First-principles data

Crystal & Space group & Case & measured & Functional & Result \\
\hline
Sb$_8$Se$_9$ & R$\bar{3}$m & - & - & r2SCAN+rVV10 & sunlight absorbed by an opaque piece 45 %; daylight through a 10 nm film 11 %; width of hyperbolic range 0.00 eV; mean interband ε2 from 800 to 2500 nm 13 \\
MnTe2 & P63mc & on the lattice of TiTe2 & unstrained MnTe2 (pyrite, Pa-3): ordered moment = 5 μB (for Mn) & HSE06 & largest spin moment on one atom 3.949 μB \\